r²SCAN gives Hg2SnF8 in C2/m, monoclinic a cell volume V (22 atoms) of 317.0 Å³ and a volume per atom of 14.41 Å³.
PET-MAD-S 1.6 (machine-learned potential) gives InGa2B2As5 in R3m, rhombohedral a unit cell volume (hexagonal axes) of 598.5 Å³ and a number of atoms in the cell of 30.
SCAN gives MgSiN2 in P3m1, trigonal a cell volume (4 atoms) of 43.05 Å³.
r²SCAN predicts that TiCu2Al in P4/mmm, tetragonal has a cell volume V (4 atoms) of 54.16 Å³ and a volume per atom of 13.54 Å³.